DFT results

Q: What does HSE06 hybrid DFT give for Li2LaSbTe3S [Pm]?
A: The conventional cell volume is 226.6 Å³ and the number of formula units Z is 1.

Task: estimate the DFT (PBEsol) result for Mg2SnSi2O8 [C2/m].
Answer: conventional cell volume (26 atoms) 264.7 Å³

Q: What does r2SCAN+D4 give for Mg2Cu [Fddd]?
A: The conventional cell volume (48 atoms) is 843.8 Å³ and the volume per atom is 17.58 Å³.

Q: What does r2SCAN0+SOC give for Ag2CdSiSeTe3 [Cm]?
A: The conventional cell volume (16 atoms) is 476.5 Å³.

Q: What does PET-OMAD-S (machine-learned potential) give for SrZnSb [P63/mmc]?
A: The conventional cell volume (Z = 2) is 161.9 Å³.

Q: What does HSE03 give for MgLaScCd [F-43m]?
A: The conventional cell volume (16 atoms) is 430.4 Å³.

Task: estimate the r2SCAN meta-GGA result for CaAg2Se2 [P-3m1].
Answer: conventional cell volume (5 atoms) 115.8 Å³ and volume per atom 23.15 Å³

Q: What does r2SCAN+rVV10 give for InPO4 [I41/amd]?
A: The conventional cell volume (Z = 4) is 261.6 Å³.

Q: What does HSE06 hybrid DFT give for Fe3As2 [P-3m1] (remark: doubtful: the cell isn't fully relaxed)?
A: The conventional cell volume (5 atoms) is 86.06 Å³.

Task: estimate the r2SCAN+U result for Ba5Mn3Ru2O15 [R-3m].
Answer: conventional cell volume (hexagonal axes) 1008 Å³ and number of atoms in the cell 75

Task: estimate the r2SCAN meta-GGA result for Ta5Mn2 [C2/m].
Answer: conventional cell volume 222.3 Å³ and number of atoms in the cell 14

Task: estimate the r2SCAN meta-GGA result for TcAu2Tl5 [P-1].
Answer: conventional cell volume (Z = 10) 2089 Å³

Q: What does PET-MAD-S 1.6 (machine-learned potential) give for TaAl [P4/nmm]?
A: The conventional cell volume is 68.87 Å³ and the number of formula units Z is 2.

Q: What does PET-OMat-S (machine-learned potential) give for SrZnGa [Imm2]?
A: The conventional cell volume is 291.5 Å³, the number of formula units Z is 4 and the volume per atom is 24.29 Å³.

Task: estimate the r2SCAN meta-GGA result for LaRu2Cu2C [P4/mmm].
Answer: conventional cell volume (6 atoms) 91.47 Å³

Q: What does DFT (PBEsol) give for Ra4AuHg2Tl [R-3m]?
A: The conventional cell volume (hexagonal axes, Z = 3) is 873.4 Å³.

Task: estimate the optB86b-vdW result for YAB (YAl3(BO3)4) [R32].
Answer: conventional cell volume (hexagonal axes, 60 atoms) 546.0 Å³ and volume per atom 9.100 Å³

Q: What does rev-vdW-DF2 give for La2BiI2 [R-3m]?
A: The conventional cell volume (hexagonal axes) is 593.5 Å³ and the number of formula units Z is 3.

Task: estimate the r2SCAN+rVV10 result for ScGa2CrSe6 [R-3m].
Answer: conventional cell volume (hexagonal axes) 676.5 Å³, number of formula units Z 3 and volume per atom 22.55 Å³

Task: estimate the DFT (PBEsol) result for Mg2LuAg [F-43m].
Answer: conventional cell volume (16 atoms) 332.6 Å³

Q: What does HSEsol give for cubic BaTiO3 [Pm-3m]?
A: The conventional cell volume is 61.45 Å³ and the number of atoms in the cell is 5.

Task: estimate the r2SCAN+D3(BJ)-ATM+SOC result for InGa2BAs2P2 [Cm].
Answer: conventional cell volume (Z = 2) 322.7 Å³

Q: What does r2SCAN meta-GGA give for SrPdCuAs2 [P4/nmm]?
A: The conventional cell volume is 192.3 Å³, the number of formula units Z is 2 and the volume per atom is 19.23 Å³.

Task: estimate the rev-vdW-DF2 result for AsSeBr [P3m1].
Answer: conventional cell volume (Z = 1) 77.42 Å³